Calculated properties

With r²SCAN, we obtain for Rb₂Ca(CO₃)₂ [R3̄m] a density of 3.41 g/cm³, an energy above competing phases of -23 meV/atom and a cohesive energy of 5.42 eV/atom.
With r²SCAN+rVV10, we obtain for amorphous As26Se41S33 (remark: a learned potential made the glass) a density of 3.68 g/cm³.